{"compound": "hexagonal ZrTe2", "space_group": "#186", "method": "r2SCAN+rVV10", "Zr 4d PDOS at E_F (states/eV/Zr atom)": 0.41, "Te 5s PDOS at E_F (states/eV/Te atom)": 0.005, "Te 5p PDOS at E_F (states/eV/Te atom)": 0.098}
{"compound": "monoclinic BiCu8Mg4Ge4Te15 (100)", "space_group": "#8", "method": "r²SCAN", "surface energy [J m⁻²]": 0.31}
{"compound": "orthorhombic YNi2Al10", "space_group": "#63", "method": "r²SCAN", "g(E_F) [per eV per atom]": 0.45}
{"compound": "tetragonal Zn9Ga2Al", "space_group": "#123", "method": "r²SCAN", "plasma energy ħω_p [eV]": 10.58, "rms electron group velocity at E_F [×10⁵ m/s]": 15.2, "product of resistivity and mean free path [×10⁻¹⁶ Ω m²]": 6.88, "minimum plasma frequency [eV]": 10.04, "maximum plasma energy ħω_p [eV]": 10.84, "ρλ along the most favorable axis [×10⁻¹⁶ Ω m²]": 6.58}